Computed values

LDA run on BiAsTe3 in R3m finished: unit-cell volume (hexagonal axes) = 441.9 Å³, number of atoms in the cell = 15